When a (111)-oriented L12 Co$_{3}$Ta surface is calculated with RPBE, the RPBE adsorption energy of H is -0.77 eV, the RPBE adsorption energy of S is -2.682 eV and the RPBE adsorption energy difference E$_{ads}$(H) − E$_{ads}$(S) is 1.91 eV.
When Sn$_{3}$InLa$_{3}$ [No. 12] is calculated with DFT (r2SCAN), the shear modulus is 28.1 GPa, the Young's modulus is 72.5 GPa, the Poisson's ratio is 0.29, the mass per unit volume is 6.84 g/cm3, the bulk modulus under hydrostatic loading is 56.9 GPa and the universal anisotropy index A^U is 1.5.
We ran PBEsol+DMFT at 600 K on 4H-MnBaO$_{2}$ and found that its spectral weight on magnetic ions normalised to the total at the poorer edge of the DMFT energy gap, assigned 0 if there is no gap or a broad band sets it is 26 %.
We ran DFT (r2SCAN) on a random solid solution of Ba$_{3}$V$_{0.7}$Nb$_{1.3}$O$_{8}$ [No. 166] and found that its mixing energy is 2.6 meV atom⁻¹, its symmetric Margules parameter W is 0.075 eV per shared site, its mass per unit volume is 5.27 g/cm3 and its relative volume of mixing ΔV$_{mix}$/V$_{Vegard}$ is -0.1 %.
We ran r2SCAN+rVV10 on InBa$_{2}$TeSe$_{5}$ [No. 36] and found that its calculated energy gap including spin-orbit interaction is 0.00 eV.
We ran r2SCAN+rVV10 on Tl2Cr2GeTe6 [C2/m] and found that its DOS(E$_{F}$) (with SOC) is 0.31 per eV per atom.
We ran HSE06 + spin-orbit coupling on hole transport in bismuth germanate (Bi$_{4}$Ge$_{3}$O$_{12}$) [No. 220] and found that its peak relaxation-time-normalized power factor at 300 K is 7.9 ×10¹⁰ W/(m K² s), its peak relaxation-time-normalized power factor at 600 K is 10 ×10¹⁰ W/(m K² s) and its peak relaxation-time-normalized power factor at 900 K is 10 ×10¹⁰ W/(m K² s).
When InPd$_{2}$Zr$_{2}$ [No. 136] is calculated with DFT (r2SCAN), the number of electrons in occupied 4d states per Zr atom is 2.9, the DOS-weighted average of E − E$_{F}$ over occupied Zr 4d states is -2.31 eV, the number of electrons in occupied 4d states per Pd atom is 9.2, the DOS-weighted average of E − E$_{F}$ over occupied Pd 4d states is -3.88 eV, the number of electrons in occupied 5s states per In atom is 1.2 and the DOS-weighted average of E − E$_{F}$ over occupied In 5s states is -5.93 eV.
We ran DFT (r2SCAN) on BiMg$_{5}$Sc$_{6}$ [No. 65] and found that its volume is 23.2 Å³/atom.
When PtFe$_{2}$ [No. 62] is calculated with r2SCAN + spin-orbit coupling, the magneto-crystalline anisotropy energy density K$_{MCA}$ is 1.53 MJ/m³, the E$_{MAE}$ is 0.19 meV per magnetic atom, the μ₀H_K is 2.1 T, the dimensionless magnetic hardness (κ) is 0.75, the theoretical (BH)_max is 675 kJ/m³ and the net spin magnetization is 1.84 T.
We ran DFT (r2SCAN) on SrNi2Si2 [Fddd] and found that its unscreened intraband plasma energy is 3.66 eV, its lowest bare plasma energy over all polarisations is 3.50 eV, its energy of the lowest plasmon mode is 14.83 eV, its plasmonic FOM (−Re ε/Im ε) at 633 nm is 0.59, its solar absorptivity of the opaque material is 41 % and its luminous transmittance T$_{lum}$ for a 10 nm thin film is 50 %.
When Zn$_{2}$Ag$_{6}$Sr [No. 123] is calculated with DFT (r2SCAN), the Zn–Zn nearest-neighbor distance is 2.55 Å, the Ag–Zn nearest-neighbor distance is 2.65 Å, the Ag–Ag nearest-neighbor distance is 2.89 Å and the Sr–Zn nearest-neighbor distance is 3.28 Å.
When AgCu [No. 187] is calculated with RPA@r2SCAN, the ΔH$_{f}$ is 0.10 eV atom⁻¹.
We ran HSE06 + spin-orbit coupling on hole transport in dolomite-type MgSnB$_{2}$O$_{6}$ and found that its thermopower at 300 K for a doping level of 1e+18 cm⁻³ is 815 μV K⁻¹, its thermopower at 300 K for a doping level of 1e+19 cm⁻³ is 617 μV K⁻¹, its thermopower at 300 K for a doping level of 1e+20 cm⁻³ is 419 μV K⁻¹ and its thermopower at 300 K for a doping level of 1e+21 cm⁻³ is 226 μV K⁻¹.
When a Cu contact on AlGaSb$_{2}$ (110) is calculated with r2SCAN with HSE06 band edges (remark: this method failed a lab check: a barrier's change between two contacts on one III–V crystal; this method failed a lab check: a barrier's change between two nitrides or other such compounds on Si or Ge), the Schottky barrier height for electrons is 0.39 eV and the Schottky barrier height for holes is 0.45 eV.
We ran r2SCAN+rVV10 with HSE06 band edges on the cubic ZnSe (110)/cubic GaN (110) heterojunction and found that its valence-band edge of ZnSe above that of GaN is 1.28 eV and its conduction-band edge of ZnSe above that of GaN is 0.620 eV.